## tetragonal Ti5WSb2 (P-4m2)
HSE results
ΔEf: -0.33 eV/atom